Computed values

Task: estimate the optB86b-vdW result for P2 Se6 Zr1 (No. 146).
Answer: interlayer sliding barrier 1.65 meV/Å² and interlayer slip barrier (harder-to-shear interface if there are two) 1.65 meV/Å²

Q: What does r2SCAN+rVV10 give for 1T-VSe2?
A: The interlayer sliding barrier is 2.56 meV/Å² and the interlayer slip barrier (harder-to-shear interface if there are two) is 2.56 meV/Å².

Task: estimate the r2SCAN+D4 result for As2 Se6 Te1 (No. 12).
Answer: interlayer sliding barrier 1.88 meV/Å² and interlayer slip barrier (harder-to-shear interface if there are two) 1.88 meV/Å²

Q: What does r2SCAN+rVV10 give for GaSCl (R3m)?
A: The interlayer sliding barrier is 1.09 meV/Å².

Task: estimate the r2SCAN+D4 result for Au1 Ge1 Te1 (No. 60).
Answer: interlayer sliding barrier 9.69 meV/Å² and interlayer slip barrier (harder-to-shear interface if there are two) 9.69 meV/Å²

Q: What does r2SCAN+rVV10 give for Ge2 S5 Sc2 (No. 164)?
A: The interlayer sliding barrier is 1.58 meV/Å².